DFT results

Crystal & Space group & Case & experimental value & Method & Remark & Result \\
\hline
AgInSe$_2$ (silver indium diselenide) & #33 & (010) face, film thickness 8.5 Å & - & hybrid DFT (HSE06) & - & E$_{vac}$ − E$_{CBM}$ 4.25 eV \\
V-Mn-Al compound VMn$_2$Al & #225 & - & saturation moment per atom 0.5 μB (L2_1 Heusler) & SCAN+rVV10 & doubtful & net magnetic moment μ 1.05 μ_B/atom \\
antiperovskite Mg$_3$BiN & - & - & - & r²SCAN shifted to the HSE06 gap + spin-orbit coupling & - & static refractive index n(0) 3.47; high-frequency dielectric constant ε$_∞$ 12.0; n at 589 nm 3.94; absorption threshold for vertical transitions at α = 1 μm⁻¹ 1.09 eV; computed absorption edge offset above E$_g$ 0.24 eV; absorption threshold for vertical transitions at α = 10 μm⁻¹ 1.87 eV \\
Ca-Zn-Ga compound Ca$_3$Zn$_4$Ga$_2$ & #12 & - & - & DFT (r2SCAN) & - & optical absorption per unit volume of a small spherical particle in water between 400 and 700 nm 18 μm²/μm³; optical absorption per unit volume of a small spherical particle in water between 700 and 1350 nm 5.9 μm²/μm³ \\
Ag2Bi4O6(CO3) & Fmm2 & - & - & HSE06 with spin-orbit coupling & - & CBM spin splitting (HSE06) 8 meV; linear spin-splitting coefficient at the conduction band minimum (HSE06) 0.11 eV Å; Rashba contribution to the spin texture at the conduction band edge (HSE06) 76 %; fraction of the CBM spin texture along a single axis (HSE06) 93 %; overall single-axis fraction of the CBM spin texture (HSE06) 90 %; valence-band-edge valley splitting calculated with HSE06 0.000 meV \\
CdVO3 & Imma & - & - & r²SCAN+U & - & formation energy from the elements -2.01 eV/atom \\
As2 O5 Pb2 & #14 & - & density 6.95 g/cm³ (paulmooreite) & DFT (r2SCAN) & - & ΔE$_{hull}$ 0.0 meV per atom; atomization energy per atom 4.20 eV/atom; theoretical density 6.69 g/cm^3; formation energy E$_f$ calculated with spin–orbit coupling (SOC) -1.286 eV/atom \\
Cu2 O7 P1 V1 & #8 & - & - & DFT (r2SCAN) & - & ΔE$_{hull}$ 8 meV per atom; atomization energy per atom 5.09 eV/atom; theoretical density 4.04 g/cm^3 \\
P1 Sb2 Ti6 & #189 & - & - & DFT (r2SCAN) & - & formation energy from the elements -0.78 eV/atom \\
rubidium lead lanthanum bromide (RbPbLaBr$_6$) & #163 & - & - & r²SCAN+rVV10 & - & average QTAIM atomic volume of Rb 29.7 Å³; average QTAIM atomic volume of Pb 25.3 Å³; average QTAIM atomic volume of La 21.9 Å³; average QTAIM atomic volume of Br 44.9 Å³ \\
calcium zirconium titanium oxide (CaZrTi$_2$O$_7$) & #2 & - & - & DFT (r2SCAN) & - & net magnetic moment μ 0.00 μ_B/atom \\
Mo-Al compound Mo$_4$Al & #87 & - & - & hybrid DFT (HSE06) & - & single-crystal elastic constant C33 418.7 GPa; single-crystal elastic constant C44 134.4 GPa; Poisson's ratio (Hill) 0.279; aggregate compressional wave velocity V$_P$ 6.789 km/s; v$_t$ (polycrystal) 3.756 km/s; θ$_D$ from the mean sound velocity 502.8 K \\
La2Cu3Ga & Fmmm & (001) surface, ending in half a plane of CuGa over 2 Cu and, on the other side, ending in half a plane of CuGa over 2 La & - & DFT (r2SCAN) & - & average surface energy of the two slab faces 1.23 J m⁻²; azimuthally averaged mean surface stress (tensile > 0) 0.7 N/m \\
KNaTeO3·3H2O & P31c & at 300 K & - & DFT (r2SCAN) & - & 100 × F$_{cubic}$/F$_{harmonic}$ at classical thermal displacements 21 \\
diamond cubic silicon & #227 & substitutional Sn neighboring Co at an interstitial site & - & hybrid DFT (HSE06) & shallow levels aren't counted & energetically favoured charge state throughout the gap 1 e \\
barium silver arsenide (BaAg$_3$As$_2$) & #12 & - & - & DFT (r2SCAN) & - & As 4p electron count per atom (filled states) 4.3; E$_F$-referenced center of mass of the occupied As 4p partial DOS -2.91 eV \\
ZrCo2GaAl4 & I4/mmm & - & - & DFT (r2SCAN) & - & Co local moment 0.26 μ_B \\
barium gallium tin hydride (BaGaSnH) & #156 & vacancy on the Sn sublattice & - & r²SCAN with HSE06 band edges & - & (+/0) level relative to the valence band maximum 0.06 eV; (+/0) level's depth below the conduction band minimum 0.76 eV; (0/-) level relative to the valence band maximum 0.36 eV; (0/-) level's depth below the conduction band minimum 0.46 eV; (-/2-) level relative to the valence band maximum 0.55 eV; (-/2-) level's depth below the conduction band minimum 0.27 eV \\
tantalum niobium tungsten carbide (Ta$_2$NbWC$_3$) & #160 & - & - & PBEsol+DMFT & - & largest persistent d-electron local moment in the paramagnet 0.000 μ_B; maximum instantaneous local moment of a d shell 1.652 μ_B; quasiparticle mass enhancement 1.011 \\
sodium zinc tin selenide (Na$_2$ZnSnSe$_4$) & #121 & - & - & PET-OMat-S (machine-learned potential) & - & K$_0$ 30 GPa \\
thallium indium chloride (TlInCl$_2$) & #99 & - & - & r²SCAN+rVV10 & - & in-plane (ab) hole effective mass 2.2 m₀; hole effective mass along [001] 1.2 m₀ \\
Ti-Ni-In compound Ti$_3$Ni$_2$In$_3$ & #189 & - & - & DFT (r2SCAN) & - & relative change in magnetic moment per unit volumetric strain, (dM/M)/(dV/V) 2.27; bulk modulus 123 GPa \\
Ba2MoO4 & Immm & - & - & r²SCAN+U & - & Ba-5d N(E$_F$) per eV per Ba atom 0.019; Mo-4d N(E$_F$) per eV per Mo atom 0.45; O-2p N(E$_F$) per eV per O atom 0.061 \\
Y-Ag-Zn compound Y$_8$Ag$_2$Zn & #12 & - & - & DFT (r2SCAN) & - & relative change in magnetic moment per unit volumetric strain, (dM/M)/(dV/V) 0.78; bulk modulus 51.5 GPa \\